Calculated properties

crystal, space group, functional, result
beta-Rh₂As, -, DFT-r2SCAN, cell volume (12 atoms) 172.1 Å³
MgZnSiO4, Imma, DFT-r2SCAN, cell volume 266.3 Å³; number of atoms in the cell 28
WN, P63/mmc, DFT-PBEsol, cell volume (8 atoms) 79.97 Å³
rhombohedral HgCaO₂, R3̄m, r2SCANh, "cell volume (hexagonal axes, 12 atoms) 206.0 Å³"
monoclinic Nb₃Sr₄O₁₀, P2₁/c, r2SCAN+rVV10, cell volume 462.7 Å³; number of atoms in the cell 34
zinc-blende AlP, -, GFN1-xTB (tight binding), cell volume (8 atoms) 172.0 Å³
Hf2MnZn3, R-3m, DFT-r2SCAN, "cell volume (hexagonal axes, 36 atoms) 583.9 Å³; volume per atom 16.22 Å³"
monoclinic SnCsH, P2₁/m, DFT-r2SCAN, cell volume 205.1 Å³; number of atoms in the cell 6; volume per atom 34.18 Å³
orthorhombic FeMn₂B₄, Immm, DFT-r2SCAN, cell volume (14 atoms) 114.9 Å³
InGaAl4P2Sb4, Cm, PET-OMat-S+D3(BJ) (machine-learned potential), cell volume (Z = 2) 640.5 Å³
orthorhombic Ge₂TeSe, Pmc2₁, rev-vdW-DF2, cell volume 208.6 Å³; number of atoms in the cell 8; volume per atom 26.07 Å³
tetragonal Ni₂CoFe, I4/mmm, EAM (force field), cell volume (Z = 2) 89.10 Å³
tetragonal Pd₈Mo, I4/mmm, DFT-r2SCAN, cell volume 267.5 Å³; number of formula units Z 2
monoclinic Fe₂Sb₄O₉C₄F₂₄, C2, r2SCAN+U+rVV10, cell volume (86 atoms) 1332 Å³
Os2HgZn4Ga, R-3m, DFT-PBE, "cell volume (hexagonal axes, Z = 3) 362.2 Å³"
triclinic RuOsZr₈, P1̄, DFT-PBEsol, cell volume 199.9 Å³; number of atoms in the cell 10; volume per atom 19.99 Å³